Computed values

Task: estimate the r²SCAN result for NiTiZr [Cmcm].
Answer: unit cell volume 394.3 Å³ and number of atoms in the cell 24

Q: What does SevenNet-l3i5 (machine-learned potential) give for Mg₄SO₃ [Pm3̄m]?
A: The unit cell volume (8 atoms) is 91.59 Å³.

Q: What does GGA-PBE give for Ta₃AsP₂ [Imm2]?
A: The unit cell volume is 395.1 Å³ and the number of atoms in the cell is 24.

Task: estimate the r²SCAN result for Ir₂Mg₂Si₃ [C2/m].
Answer: unit cell volume 217.8 Å³ and number of atoms in the cell 14

Task: estimate the r²SCAN result for Sc₆As₂TeSe₃ [C2/m].
Answer: unit cell volume 512.4 Å³, number of formula units Z 2 and volume per atom 21.35 Å³

Task: estimate the r²SCAN result for Zr₈Lu₇N₁₆ [R3̄m].
Answer: unit cell volume (hexagonal axes, 93 atoms) 1203 Å³

Task: estimate the r²SCAN result for Pd₃NaH₂ [Cmmm].
Answer: unit cell volume (Z = 2) 145.6 Å³

Q: What does GGA-PBE give for aluminum nitride (AlN)?
A: The unit cell volume is 42.52 Å³ and the number of formula units Z is 2.

Q: What does HSE give for SnInI₃ [C2/m]?
A: The unit cell volume is 876.2 Å³, the number of atoms in the cell is 20 and the volume per atom is 43.81 Å³.

Q: What does LDA give for CdHgSTe [R3m]?
A: The unit cell volume (hexagonal axes, 12 atoms) is 334.1 Å³ and the volume per atom is 27.84 Å³.

Task: estimate the GGA-PBEsol result for TiScN [P3m1].
Answer: unit cell volume 41.34 Å³ and number of atoms in the cell 3

Q: What does r²SCAN give for Pb₂Ba [Pnma]?
A: The unit cell volume is 931.6 Å³ and the number of formula units Z is 8.

Task: estimate the MACE-MPA-0 (machine-learned potential) result for Co₃Ni [P4/mmm].
Answer: unit cell volume (8 atoms) 88.90 Å³

Task: estimate the PET-OMAD-S (machine-learned potential) result for In4GaBi5 [I-4m2].
Answer: unit cell volume 732.9 Å³, number of formula units Z 2 and volume per atom 36.64 Å³

Task: estimate the PBE+U result for NiMnCs₂F₆ [R3m].
Answer: unit cell volume (hexagonal axes) 1040 Å³ and number of atoms in the cell 60

Q: What does GGA-PBEsol give for FeB-type HfSi [Pnma]?
A: The unit cell volume is 133.4 Å³ and the number of atoms in the cell is 8.

Q: What does r²SCAN give for InZn₂Ca₂ [Cmmm]?
A: The unit cell volume (10 atoms) is 240.6 Å³.

Task: estimate the HSE result for Li2CuAlSiS5 [C2221].
Answer: unit cell volume (Z = 4) 761.6 Å³

Task: estimate the r²SCAN result for W₃Mo [Fm3̄m].
Answer: unit cell volume 254.4 Å³ and number of formula units Z 4

Q: What does MACE-MPA-0 (machine-learned potential) give for AlIn₃P₂Sb₂ [P4̄m2]?
A: The unit cell volume is 231.7 Å³ and the number of formula units Z is 1.

Q: What does N12-SX give for aluminum monotelluride (AlTe) [Fm3̄m]?
A: The unit cell volume is 190.0 Å³, the number of formula units Z is 4 and the volume per atom is 23.75 Å³.

Task: estimate the r²SCAN result for CsInC₂O₆ [R3̄].
Answer: unit cell volume (hexagonal axes, 30 atoms) 455.7 Å³

Q: What does r²SCAN+rVV10 give for CdAg₂SiS₄ [I4̄2m]?
A: The unit cell volume is 351.0 Å³, the number of atoms in the cell is 16 and the volume per atom is 21.94 Å³.

Task: estimate the WC result for selenium trioxide (SeO₃) [P6₃22].
Answer: unit cell volume (Z = 2) 74.82 Å³

Q: What does HSE give for InZnAgZr [P4mm]?
A: The unit cell volume is 76.11 Å³ and the number of formula units Z is 1.

Q: What does GGA-PBEsol give for SnZr₆Mg [P6̄m2]?
A: The unit cell volume is 172.7 Å³ and the number of atoms in the cell is 8.

Task: estimate the r²SCAN+rVV10 result for ZrLu₂Se₄ [Cmmm].
Answer: unit cell volume (Z = 2) 334.7 Å³

Task: estimate the r²SCAN result for FePO [P21/c].
Answer: unit cell volume 131.4 Å³, number of atoms in the cell 12 and volume per atom 10.95 Å³

Task: estimate the r²SCAN result for Co₂CsP₂ [I4/mmm].
Answer: unit cell volume (10 atoms) 196.5 Å³

Task: estimate the SevenNet-0 (machine-learned potential) result for Li₃Te₄TaO₁₂ [P1].
Answer: unit cell volume (Z = 1) 295.7 Å³ and volume per atom 14.78 Å³

Task: estimate the r²SCAN result for Na₃Fr₂Cl₅ [C2/m].
Answer: unit cell volume (Z = 2) 623.2 Å³

Q: What does GGA-PBEsol give for HfTiFe10 [C2/m] (remark: doubtful: it relaxed to a cell whose proportions differ from the given one's by over 8%)?
A: The unit cell volume (24 atoms) is 284.5 Å³ and the volume per atom is 11.85 Å³.